DFT results

Compound; Symmetry; Theory; Result
Cr3RuAl4; No. 123; r2SCAN; volume of the conventional unit cell (Z = 1) 112.0 Å³
Co5Al4; I4/mmm; MEAM (force field); volume of the conventional unit cell (Z = 2) 225.6 Å³
LuSbO3; No. 160; PBEsol; "volume of the conventional unit cell (hexagonal axes) 248.2 Å³; number of formula units Z 3"
RbSc2Br7; No. 65; LDA; "volume of the conventional unit cell 586.2 Å³; number of atoms in the cell 20"
Sc3C2I; No. 164; r2SCAN; "volume of the conventional unit cell 102.8 Å³; number of atoms in the cell 6; volume per atom 17.13 Å³"
Hf2NbTe6; No. 12; BEEF-vdW; "volume of the conventional unit cell 566.7 Å³; number of atoms in the cell 18"
Be2Zn5S7; No. 160; HISS; "volume of the conventional unit cell (hexagonal axes) 759.0 Å³; number of atoms in the cell 42"
SrPrCuSe3; Pnma; r2SCAN+rVV10; "volume of the conventional unit cell 616.6 Å³; number of formula units Z 4"